- Ba3Ta6Si4O26 (space group P-62m): hybrid DFT (HSE06) computed Eg^dir 4.65 eV, computed band gap with SOC 4.63 eV, computed spin-orbit-corrected direct band-gap energy 4.63 eV
- F2NaO2V (space group P2_1), S-on-F substitution (S_F), on the 2a site, fractional coordinates 0.36, 0.5, 0.24: r²SCAN with HSE06 band edges (remark: further charges may be stable) number of unpaired spins in charge state +3 0.00, number of unpaired spins in charge state +2 1, number of unpaired spins in charge state +1 0.00, number of unpaired spins in charge state 0 1, number of unpaired spins in charge state -1 0.00
- FNiSb (space group Pmn2_1): DFT (r2SCAN) F 2p electron count per atom (filled states) 5.7, centroid of the occupied F 2p PDOS (EF = 0) -5.81 eV
- magnesium oxide (MgO) (space group R-3m): DFT (r2SCAN) energy offset between the first and second valence bands 0.00 eV
- Ba3InSb3 (space group Pnma): hybrid DFT (HSE06) computed band gap 0.63 eV
- AlGaIn2Se4 (space group C2), (001) in-plane biaxial strain of +3%: DFT (r2SCAN) computed band gap 1.64 eV
- Bi3InSn2Se8 (space group C2/m), at 300 K: r²SCAN+rVV10 ω at 50% κph accumulation 26 1/cm, ω at 90% κph accumulation 96 1/cm
- FeGa4RhY2 (space group Amm2): DFT (r2SCAN) elastic tensor component C44 32.0 GPa, elastic tensor component C55 59.4 GPa, elastic tensor component C66 77.2 GPa